Compound & Symmetry & Method & Result \\
\hline
Ag₃Mn₃TiS₈ (silver manganese titanium sulfide) & R-3m & r2SCAN meta-GGA & first moment of the normalized silver partial phonon density of states 68 cm-1; first moment of the normalized manganese partial phonon density of states 174 cm-1; first moment of the normalized titanium partial phonon density of states 140 cm-1; first moment of the normalized sulfur partial phonon density of states 205 cm-1 \\
intermetallic Ba₂Pd & I4/mmm & HSE06 hybrid DFT & lowest zone-centre optic mode frequency (negative when imaginary) 22.67 cm-1 \\